Simulation summary

sphalerite zinc telluride, vacancy–Cl defect pair (V_Zn–Cl_Te) | HSE06 | net spin magnetic moment ms at defect charge 0: 1 μ_B | net spin magnetic moment ms at defect charge -1: 0 μ_B
C₈H₅CuN₂O₂ (P2₁/c, #14) | r2SCAN+rVV10 | enthalpy of formation: -0.18 eV per atom
europium titanate (Pm3̄m, #221) | vdW-DF3-opt2 | enthalpy of formation: -3.40 eV per atom
L12 NbRh₃, +3% biaxial strain parallel to (110) | r²SCAN | lowest zone-center optical phonon frequency (negative if imaginary): 99.72 cm-1
CsK4AuAs2 (P63/mmc) | r2SCAN+rVV10 | calculated smallest same-k valence-to-conduction gap with SOC: 0.68 eV
ScRuIn (I4mm) | r²SCAN | electric field gradient (EFG) Vzz at scandium nuclei: 1.39 ×10²¹ V/m² | asymmetry parameter η of the Sc EFG tensor: 0.00 | Sc quadrupolar coupling magnitude: 7.40 MHz | highest Sc NQR frequency: 1.58 MHz | electric field gradient (EFG) Vzz at ruthenium nuclei: -9.48 ×10²¹ V/m² | asymmetry parameter η of the Ru EFG tensor: 0.00
MgRuIn (Cmcm, #63) | r²SCAN | ruthenium 4d density of states at the Fermi energy per eV per ruthenium atom: 0.87 | indium 5s density of states at the Fermi energy per eV per indium atom: 0.054 | indium 5p density of states at the Fermi energy per eV per indium atom: 0.24
Ta6Nb2PS (P4mm) | r²SCAN | density: 12.72 g/cc | formation energy ΔEcp relative to the most competing phases: 98 meV per atom | crystal binding energy relative to isolated atoms: 7.11 eV per atom | density of states at the Fermi level: 0.79 per eV per atom